[r²SCAN] Hf5NbC6 (No. 12): conventional cell volume = 294.0 Å³, number of formula units Z = 2, volume per atom = 12.25 Å³
[PET-OMat-S (machine-learned potential)] Hf3MnN (Cmcm): conventional cell volume = 313.6 Å³, number of atoms in the cell = 20
[r2SCAN+rVV10] LuAuO2 (No. 194): conventional cell volume (Z = 2) = 123.4 Å³
[GGA-PBEsol] SO2 (Fdd2): conventional cell volume = 493.8 Å³, number of atoms in the cell = 24